Ti₂P [#189]
functional: r2SCAN meta-GGA
V/N: 14.7 Å³/atom

SrMg₂Sn₂ [#139], +2.4% uniaxial strain along [110]
functional: MACE-MPA-0 (machine-learned potential)
V/N: 28.5 Å³/atom

Sr2Ga2Bi [Cmmm], +1% biaxial strain in the (001) plane
functional: HSEsol+SOC
V/N: 29.0 Å³/atom

CaMn₂F₆ [#136]
functional: r2SCAN+U
V/N: 14.0 Å³/atom